Simulation summary

Within r²SCAN+rVV10, Pb5 Ra1 S6 [C2/m] is found to have an E(VB) − E(VB−1) of 0.29 eV. Cl1 O8 Si2 Y3 [Pnma] was studied in r2SCAN, where its E(VB) − E(VB−1) equals 0.00 eV. Within r2SCAN, Bi5 Nb4 Rh5 [I-4] is found to have an E(VB) − E(VB−1) of 0.08 eV. Rb3Mg2PaO6 [C2/m] was studied in r2SCAN, where its E(VB) − E(VB−1) equals 0.20 eV. Within r²SCAN+rVV10, Ge1 In1 La1 Se4 [P21] is found to have an E(VB) − E(VB−1) of 0.08 eV. Within r2SCAN, Al2 Ga2 Ge1 O8 [C2/m] is found to have an E(VB) − E(VB−1) of 0.29 eV. Within r2SCAN, F4 K1 Na3 [Cmmm] is found to have an E(VB) − E(VB−1) of 0.01 eV. Rb3Tl3ZnF8 [R-3m] was studied in r2SCAN, where its E(VB) − E(VB−1) equals 0.00 eV. Ca2 La1 Na1 S4 [P2/m] was studied in r2SCAN, where its E(VB) − E(VB−1) equals 0.00 eV. C8H8Cl2N4 [P-1] was studied in r²SCAN+rVV10, where its E(VB) − E(VB−1) equals 0.24 eV. YAg3Sc2S6 [C2/m] was studied in r2SCAN, where its E(VB) − E(VB−1) equals 0.26 eV. Within r²SCAN+rVV10, Cl3 Cs2 I1 Sn1 [I4mm] is found to have an E(VB) − E(VB−1) of 1.94 eV. Within r²SCAN+rVV10, Br4 Ge1 Sr4 [C2/m] is found to have an E(VB) − E(VB−1) of 0.76 eV. Br8 Cd3 Sn1 [R-3m] was studied in r²SCAN+rVV10, where its E(VB) − E(VB−1) equals 1.23 eV. bixbyite-type alumina was studied in r2SCAN, where its E(VB) − E(VB−1) equals 0.00 eV. Within r2SCAN, As1 Ir1 Se1 [Pca21] is found to have an E(VB) − E(VB−1) of 0.00 eV. Na2SrThTe4 [P2/m] was studied in r²SCAN+rVV10, where its E(VB) − E(VB−1) equals 0.00 eV. Within r2SCAN, AuIrS2 [C2/c] is found to have an E(VB) − E(VB−1) of 0.55 eV. Within r2SCAN, Bi1 O4 Pm1 [C2/c] is found to have an E(VB) − E(VB−1) of 0.08 eV. Within r2SCAN, Ba3 Cl1 N5 O1 Si3 [Cc] is found to have an E(VB) − E(VB−1) of 0.22 eV. Ag3 Na1 Te4 Zr1 [P-43m] was studied in r²SCAN+rVV10, where its E(VB) − E(VB−1) equals 0.00 eV. Within r²SCAN+rVV10, C20H12Cd3N2O12 [P-1] is found to have an E(VB) − E(VB−1) of 0.02 eV. Ag1 Cl4 In1 [P-42c] was studied in r²SCAN+rVV10, where its E(VB) − E(VB−1) equals 0.00 eV. Si23 Zn1 [Pm-3n] was studied in r2SCAN, where its E(VB) − E(VB−1) equals 0.00 eV. As1 Ga1 S1 Si1 [P3m1] was studied in r²SCAN+rVV10, where its E(VB) − E(VB−1) equals 0.73 eV. Within r²SCAN+rVV10, Ag2 Ba1 Ge1 S3 Te1 [P1] is found to have an E(VB) − E(VB−1) of 1.32 eV. Ca1 N2 Th1 [I41/amd] was studied in r2SCAN, where its E(VB) − E(VB−1) equals 0.00 eV. Within r2SCAN, Ba1 Np1 O6 Tb1 [P-31c] is found to have an E(VB) − E(VB−1) of 0.03 eV. Within r²SCAN+rVV10, CsAg2IBr2 [P21/m] is found to have an E(VB) − E(VB−1) of 0.12 eV. Cu1 In1 Se4 Si1 [I-4] was studied in r²SCAN+rVV10, where its E(VB) − E(VB−1) equals 0.00 eV. C22H18O8 [P-1] was studied in r²SCAN+rVV10, where its E(VB) − E(VB−1) equals 0.02 eV. hexagonal chlorapatite Ca5(PO4)3Cl was studied in r2SCAN, where its E(VB) − E(VB−1) equals 0.00 eV.